HSE06 predicts that Y on Sn's site in alpha-SnO (P4/nmm) (remark: shallow levels aren't counted) has a charge state with the lowest formation energy at every E_F in the gap of 1 e.
r²SCAN gives Sr2Rh3CuAs4 (P-4m2) a Sr 4d projected DOS at the Fermi level (states/eV per Sr atom) of 0.33, a Rh 4d projected DOS at the Fermi level (states/eV per Rh atom) of 0.75, a Cu 3d projected DOS at the Fermi level (states/eV per Cu atom) of 0.20, an As 4s projected DOS at the Fermi level (states/eV per As atom) of 0.061 and an As 4p projected DOS at the Fermi level (states/eV per As atom) of 0.43.
r²SCAN gives the (010) surface of GdGa (Cmcm) (ending in Gd over Ga) a local moment on the gadolinium atoms nearest the surface of 7.14 μ_B.
HSE06 gives InScB2N4 (I-42m) (on the lattice of InGaB2N4) a computed E_g (direct) of 3.507 eV.
PBEsol predicts that Sr2P2O5 (Immm) (in the Sr2B2O5 lattice) has a mean nearest-neighbour (NN) spacing of 1.759 Å and a ⟨d_NN⟩ (P site, 3-fold coordination) of 1.589 Å.
r2SCAN+rVV10 shifted to the HSE06 gap gives CaGeBr4 (C2) a n_∞ of 2.06, a high-frequency dielectric constant of 4.26, a real refractive index (589 nm) of 2.15, a static electronic birefringence of 0.070, a birefringence Δn at 589 nm of 0.082 and an Abbe's number of 17.
r2SCAN with spin–orbit coupling predicts that p-type carriers in CsNdO2 (P63/mmc) has a 300 K Seebeck coefficient when doped to 1e+18 carriers per cubic centimeter of 725 μV/K, a 300 K Seebeck coefficient when doped to 1e+19 carriers per cubic centimeter of 528 μV/K, a 300 K Seebeck coefficient when doped to 1e+20 carriers per cubic centimeter of 335 μV/K and a 300 K Seebeck coefficient when doped to 1e+21 carriers per cubic centimeter of 169 μV/K.
r²SCAN gives RbScO2 (P63/mmc) a mean force-constant self-term for Rb of 79 N/m, a mean force-constant self-term for Sc of 222 N/m and a mean force-constant self-term for O of 144 N/m.
r2SCAN+U predicts that CsFeMo2O8 (P-3) has a m_e* (∥ ab) of 2.8 m_0.
r²SCAN predicts that amorphous Al92Hf8 oxynitride with 17% N (remark: a learned potential made the glass) has a low-frequency dielectric constant of 10.527.
r²SCAN gives Tc3Al2 (P4/nmm) a calculated density of 8.30 g cm⁻³, an E_compound − E_competing phases of 22 meV atom⁻¹, a cohesive energy of the solid of 5.64 eV atom⁻¹ and a density of states at the Fermi energy of 0.40 per eV per atom.
r²SCAN gives diamond(111) covered by Ni2In an interface energy E_int of 3.31 J m⁻².
r2SCAN+rVV10 predicts that W(110) in contact with Pb-terminated PbTiO3(100) (tetragonal perovskite structure) (remark: this method failed its lab check) has a work of separation of 1.29 J m⁻², a metal–substrate work of adhesion W_a (not exceeding 2σ_metal) of 1.29 J m⁻² and a contact angle (CA) of 132 °.
r²SCAN predicts that GaAlN2 (Pmc21) (remark: signs depend on the cell's orientation) has an ionic contribution to the electro-optic coefficient r33 of 1.26 pm/V, an ionic contribution to the electro-optic coefficient r13 of -0.67 pm/V, an ionic contribution to the electro-optic coefficient r23 of -0.72 pm/V, an ionic contribution to the electro-optic coefficient r51 of -0.44 pm/V and an ionic contribution to the electro-optic coefficient r42 of -0.44 pm/V.
r²SCAN predicts that ZnCdSi2As4 (I-4) has a CBM effective mass of 0.10 m_0.
r2SCAN with HSE06 band edges gives N_{O} in Ba6SrZr(BO3)6 (R-3) (at (0.04, 0.15, 0.38), Wyckoff 18f) a zero-phonon line (ZPL) for electron capture at q = 0 of 3.70 eV, a lattice relaxation energy for electron capture by the 0 charge state of 1.33 eV, an average phonon energy ⟨ħω⟩ for electron trapping at a defect of charge 0 of 73 meV, a lower-bound estimate of the Huang–Rhys parameter S for electron trapping in charge state 0 of 18.4 and an emission peak energy for radiative electron capture in charge state 0 of 2.37 eV.
r2SCAN+rVV10 gives HS2IO8 (P21/c) a mean atoms-in-molecules (AIM) basin volume for H of 1.3 Å³, a mean atoms-in-molecules (AIM) basin volume for S of 3.7 Å³, a mean atoms-in-molecules (AIM) basin volume for I of 23.8 Å³ and a mean atoms-in-molecules (AIM) basin volume for O of 15.7 Å³.
PBEsol gives Zr5W4 (I4/mmm) a D(E) averaged from about 0.2 eV below to about 0.2 eV above E_F of 1.108 states/eV per atom.
r2SCAN+rVV10 predicts that Bi2CrSe4 (C2/m) has a worst-axis resistivity scaling figure of merit ρ_0 × λ of 215 ×10⁻¹⁶ Ω m² and a degree of transport spin polarisation of 100 %.
r2SCAN and r2SCAN+rVV10 predicts that RbLuS2 (R-3m) has a high-frequency dielectric constant of 4.57, an ε_0 − ε_∞ of 6.11, a refr. index of 2.14, a birefringence magnitude of 0.213, a sub-bandgap reflectance of 0.132 and an electronic dipole polarizability of 13.3 Å³ per formula unit.
PBEsol predicts that BaScCuTe3 (P21/m) has a minimum optical phonon frequency ω_min at the Γ point (imaginary modes negative) of 33.22 cm-1.
HSE06 on a learned potential's paths predicts that Cd vacancy (V_{Cd}) diffusion in Cd8Te7Se (F-43m) (ion charge: 2, path: the easiest) has a migration barrier of 0.93 eV.
In the lab, SrS (Fm-3m) shows a bulk modulus of 58 GPa. r2SCAN+rVV10 gives rock-salt SrS a bandgap pressure coefficient α_P of -37.5 meV/GPa, a computed band gap volume deformation potential of 2.04 eV, a computed volume deformation potential of the minimum direct band gap of 1.96 eV and a modulus of hydrostatic compression of 54.3 GPa.
r2SCAN with HSE06 band edges predicts that Si on As's site in TaRuAs (F-43m) has a (0/−1) level relative to the valence band maximum of 0.01 eV and a (0/−1) level's depth below the conduction band minimum of 1.32 eV.